Simulation summary

Compound; Space group; System; Theory; Calculated band gap [eV]
AgNi2AsO6; R3; spins alternating (10-11) planes; PBEsol; 0.00